Computed values

When monoclinic Fe2Co7Pt3 in #8 is calculated with EAM (force field), the unit cell volume is 285.2 Å³, the number of formula units Z is 2 and the volume per atom is 11.88 Å³.

We ran DFT (r2SCAN) on hexagonal Mn5Ge3 in #193 and found that its unit cell volume is 224.0 Å³, its number of formula units Z is 2 and its volume per atom is 14.00 Å³.